formula & symmetry & theory & result \\
\hline
A15 GaNb$_3$ & Pm-3n & GGA-PBEsol & unit cell volume (8 atoms) 133.9 Å³ \\
monoclinic AgCu$_4$In$_3$Pd$_2$Sn$_2$ & Cm & r²SCAN & unit cell volume (Z = 2) 459.4 Å³; volume per atom 19.14 Å³ \\
monoclinic RuSb$_3$Sr$_3$ & C2/m & r²SCAN & unit cell volume (Z = 12) 2832 Å³ \\
monoclinic GeO$_6$Si$_2$ & C2 & GGA-PBE & unit cell volume 238.1 Å³; number of formula units Z 2 \\
hexagonal CrMoRu$_6$ & P-6m2 & MS0 & unit cell volume 107.3 Å³; number of atoms in the cell 8 \\
tetragonal CdN$_2$Si & I-42d & SOGGA & unit cell volume (Z = 4) 187.1 Å³ \\
monoclinic Cr$_5$F$_{13}$ & C2/m & r²SCAN+U & unit cell volume 907.9 Å³; number of atoms in the cell 72 \\
orthorhombic AuNb$_6$Ti & Amm2 & GGA-PBEsol & unit cell volume 275.3 Å³; number of atoms in the cell 16 \\
hexagonal CuIn$_3$ & P6$_3$/mmc & GGA-PBEsol & unit cell volume 173.3 Å³; number of atoms in the cell 8; volume per atom 21.66 Å³ \\
orthorhombic HfSi$_2$Ta$_2$Ti & Fmm2 & SG4 & unit cell volume 405.2 Å³; number of formula units Z 4; volume per atom 16.88 Å³ \\
triclinic Be$_4$S$_5$Se$_3$ & P1 & LDA & unit cell volume 210.6 Å³; number of atoms in the cell 12; volume per atom 17.55 Å³ \\
Hf2CoNi2PtSi4 & Cm & GGA-PBEsol & unit cell volume (20 atoms) 275.7 Å³ \\
trigonal C$_6$HfSi$_3$Ta$_2$ & P3m1 & r²SCAN+D3(BJ) & unit cell volume (Z = 1) 148.6 Å³ \\
cubic CaZrO3 & Pm-3m & LDA & unit cell volume 67.32 Å³; number of formula units Z 1 \\
La2NiVO6 & P63/mmc & r²SCAN+rVV10 & unit cell volume 246.2 Å³; number of formula units Z 2 \\
B2 InPd & - & GGA-PBE & unit cell volume (2 atoms) 36.12 Å³; volume per atom 18.06 Å³ \\
monoclinic AgCuO$_3$Sb & Pc & GGA-PBEsol & unit cell volume (24 atoms) 314.5 Å³ \\
rhombohedral H$_6$NiPt & R-3 & HSE06 & unit cell volume (hexagonal axes, Z = 3) 182.3 Å³ \\
trigonal Ag$_2$AsIPb & P3m1 & SCAN & unit cell volume 138.2 Å³; number of atoms in the cell 5 \\
hexagonal Co$_8$FeNb$_3$ & P6$_3$mc & GGA-PBE & unit cell volume (Z = 2) 298.3 Å³; volume per atom 12.43 Å³ \\
Al4PAsSb2 & R3m & SCAN0 & unit cell volume (hexagonal axes) 598.5 Å³; number of atoms in the cell 24 \\
tetragonal CsN$_2$Ta & I-42d & r²SCAN & unit cell volume (Z = 4) 341.0 Å³ \\
triclinic AuBr$_6$Se$_2$ & P-1 & rev-vdW-DF2 & unit cell volume (9 atoms) 276.0 Å³ \\
hexagonal lanthanum hydroxide & P6$_3$/m & HSE06 & unit cell volume (14 atoms) 143.6 Å³ \\
LaAg12 & I4/mmm & r²SCAN & unit cell volume (Z = 2) 499.7 Å³; volume per atom 19.22 Å³ \\
tetragonal Ba$_4$ClSbTe$_2$ & I4/mmm & PET-MAD-S 1.6+D3(BJ) (machine-learned potential) & unit cell volume (Z = 2) 664.8 Å³ \\
Mg2Cd2S2TeSe & P4/mmm & GGA-PBEsol & unit cell volume (8 atoms) 172.7 Å³ \\
monoclinic AuBiPd$_4$ & C2/m & LDA & unit cell volume 192.2 Å³; number of atoms in the cell 12 \\
orthorhombic SSeSn$_3$ & Cmcm & PET-OMat-S (machine-learned potential) & unit cell volume 541.8 Å³; number of formula units Z 4; volume per atom 27.09 Å³ \\
rhombohedral C$_4$NaNi$_3$O$_{12}$ & R32 & r²SCAN+U & unit cell volume (hexagonal axes, Z = 3) 589.2 Å³ \\
orthorhombic Cr$_7$Ho$_8$O$_{32}$P & I222 & r²SCAN+U & unit cell volume 1229 Å³; number of formula units Z 2; volume per atom 12.80 Å³ \\
tetragonal CuGaHg$_2$Se$_4$ & I-4 & r²SCAN+rVV10 & unit cell volume 399.8 Å³; number of formula units Z 2 \\